First-principles data

1. Fe2Ga3Ge (iron gallium germanide) in #227: DFT (r2SCAN) D_calc 7.76 g/cm^3, energy relative to the most stable decomposition products 194 meV atom⁻¹, crystal binding energy relative to isolated atoms 3.52 eV per atom
2. melt-quenched amorphous Hf0.53Lu0.3Y0.17O1.77: r2SCAN+rVV10 (remark: a learned potential made the glass) material density 8.717 g/cm^3, E-modulus 140.139 GPa, average cation coordination 6.361, bond length (mean) 2.181 angstrom, formation energy E_f -3.778 eV per atom
3. BaAl2H2 (barium aluminum hydride) in #164: DFT (PBEsol) D_calc 3.647 g/cm^3, unit cell dimension a 4.612 angstrom, cell length c 4.777 angstrom
4. Sr2AgBi in P4/mmm, started as P4/mmm (form 2): DFT (r2SCAN) D_calc 6.296 g/cm^3, mean nearest-neighbour (NN) spacing 3.483 angstrom, unit cell dimension a 5.561 angstrom, cell length c 4.196 angstrom, min. NN distance for Bi 3.483 angstrom
5. CoSbO4 in #65: r2SCAN+U D_calc 6.68 g/cm^3, formation energy E_f calculated with spin–orbit coupling (SOC) -1.409 eV per atom
6. amorphous Ge31Te56Se13: r2SCAN+rVV10 (remark: a learned potential made the glass) material density 5.25 g/cm^3
7. NiYScSiO6 in #146: hybrid DFT (HSE06) D_calc 5.238 g/cm^3, mean nearest-neighbour (NN) spacing 1.880 angstrom, unit cell dimension a 5.250 angstrom, cell length c 12.61 angstrom, average bond length from Y to its 3 closest atoms 2.168 angstrom, average bond length from Sc to its 3 closest atoms 2.109 angstrom
8. SrAu4S3 in C2/m: DFT (r2SCAN) D_calc 7.86 g/cm^3, energy relative to the most stable decomposition products 67 meV atom⁻¹, crystal binding energy relative to isolated atoms 3.68 eV per atom
9. Ba3SrCu2Se4 in P3: DFT (r2SCAN) D_calc 5.15 g/cm^3, energy relative to the most stable decomposition products 64 meV atom⁻¹, crystal binding energy relative to isolated atoms 4.43 eV per atom, N(EF) 0.05 per eV per atom
10. ZnSe (zinc selenide): r2SCAN+rVV10 D_calc 5.34 g/cm^3, energy relative to the most stable decomposition products -494 meV atom⁻¹, crystal binding energy relative to isolated atoms 3.02 eV per atom; vs lab value: density 5.27 g/cm³ (300 K), cohesive energy 2.58 eV per atom (heats of formation)
11. SO in C2221: r2SCAN+rVV10 D_calc 2.42 g/cm^3, energy relative to the most stable decomposition products 138 meV atom⁻¹, crystal binding energy relative to isolated atoms 3.62 eV per atom
12. Mn-Fe-Co compound Mn3FeCo4 in #123: DFT (r2SCAN) D_calc 8.25 g/cm^3, energy relative to the most stable decomposition products 48 meV atom⁻¹, crystal binding energy relative to isolated atoms 4.31 eV per atom, N(EF) 0.64 per eV per atom
13. α-CsCl in #221: DFT (r2SCAN) D_calc 3.91 g/cm^3; vs lab value: density 3.97 g/cm³ (cubic)
14. MgCo6GaGe5 (magnesium cobalt gallium germanide) in #187: DFT (r2SCAN) D_calc 7.91 g/cm^3, energy relative to the most stable decomposition products 52 meV atom⁻¹, crystal binding energy relative to isolated atoms 4.11 eV per atom, N(EF) 0.29 per eV per atom
15. ZnScO2 (zinc scandium oxide) in #7: DFT (r2SCAN) D_calc 4.72 g/cm^3, crystal binding energy relative to isolated atoms 5.53 eV per atom, N(EF) 0.053 per eV per atom
16. melt-quenched amorphous Ga0.06Ge0.27Si0.06Te0.512Se0.098: a learned potential mass density ρm 4.977 g/cm^3, atomic number density ρ0 30.410 atoms/nm³, average CN 2.876
17. Mg2Zn2CrN4S in #5: DFT (r2SCAN) D_calc 4.09 g/cm^3, energy relative to the most stable decomposition products 90 meV atom⁻¹, crystal binding energy relative to isolated atoms 3.84 eV per atom
18. melt-quenched amorphous Si0.75Al0.16Ge0.09O1.92: r2SCAN+rVV10 (remark: a learned potential made the glass) material density 2.440 g/cm^3, E-modulus 67.424 GPa, average cation coordination 4.010, bond length (mean) 1.652 angstrom, formation energy E_f -2.857 eV per atom
19. CaAg2Ge2 in I4/mmm: DFT (PBEsol) D_calc 6.71 g/cm^3, energy relative to the most stable decomposition products -31 meV atom⁻¹, N(EF) 0.27 per eV per atom
20. CaCo2AlSi2 (calcium cobalt aluminum silicide) in #38: DFT (r2SCAN) D_calc 4.49 g/cm^3, energy relative to the most stable decomposition products 72 meV atom⁻¹, crystal binding energy relative to isolated atoms 4.55 eV per atom, N(EF) 0.32 per eV per atom
21. NiIrCl6 (nickel iridium chloride) in #5: r2SCAN+rVV10 D_calc 4.46 g/cm^3, energy relative to the most stable decomposition products -25 meV atom⁻¹, crystal binding energy relative to isolated atoms 3.41 eV per atom
22. melt-quenched amorphous Al0.49P0.3B0.21O1.8: r2SCAN+rVV10 (remark: a learned potential made the glass) material density 2.52 g/cm^3
23. V2RuB2 in Cmmm: DFT (r2SCAN) D_calc 7.52 g/cm^3, energy relative to the most stable decomposition products 12 meV atom⁻¹, crystal binding energy relative to isolated atoms 6.33 eV per atom, N(EF) 0.61 per eV per atom
24. amorphous Sb48Ge12Te40: r2SCAN+rVV10 (remark: a learned potential made the glass) material density 5.892 g/cm^3, E-modulus 25.650 GPa, mean coordination number (MCN) 2.884, bond length (mean) 2.840 angstrom, formation energy E_f 0.060 eV per atom
25. Mo3B2S9 in P-62m: r2SCAN+rVV10 D_calc 3.91 g/cm^3, energy relative to the most stable decomposition products 31 meV atom⁻¹, crystal binding energy relative to isolated atoms 4.94 eV per atom
26. YRuZnSi2 (yttrium ruthenium zinc silicide) in #119: DFT (r2SCAN) D_calc 6.290 g/cm^3, mean nearest-neighbour (NN) spacing 2.541 angstrom, unit cell dimension a 3.994 angstrom, cell length c 10.31 angstrom, ⟨d⟩ from the Zn site to its 4 NNs 2.429 angstrom
27. a-Co0.59Ta0.11B0.3: DFT (r2SCAN) (remark: a learned potential made the glass) material density 9.80 g/cm^3
28. Sr3SnI2 (strontium tin iodide) in #15: r2SCAN+rVV10 D_calc 4.45 g/cm^3, energy relative to the most stable decomposition products 8 meV atom⁻¹, crystal binding energy relative to isolated atoms 3.39 eV per atom
29. La-Zr-Rh compound LaZrRh in #139: r2SCAN+rVV10 D_calc 7.60 g/cm^3, energy relative to the most stable decomposition products 105 meV atom⁻¹, crystal binding energy relative to isolated atoms 5.85 eV per atom, N(EF) 0.82 per eV per atom
30. melt-quenched amorphous Sb0.06Te0.14Se0.8: r2SCAN+rVV10 (remark: a learned potential made the glass) material density 4.624 g/cm^3, E-modulus 13.813 GPa, mean coordination number (MCN) 2.136, bond length (mean) 2.484 angstrom, formation energy E_f 0.067 eV per atom
31. AgMn2InTe4 (silver manganese indium telluride) in #121: r2SCAN+rVV10 D_calc 5.46 g/cm^3, energy relative to the most stable decomposition products 14 meV atom⁻¹, crystal binding energy relative to isolated atoms 3.28 eV per atom
32. Zr5Bi3S (zirconium bismuth sulfide) in #193: DFT (r2SCAN) D_calc 9.29 g/cm^3, energy relative to the most stable decomposition products 8 meV atom⁻¹, crystal binding energy relative to isolated atoms 5.01 eV per atom, N(EF) 0.47 per eV per atom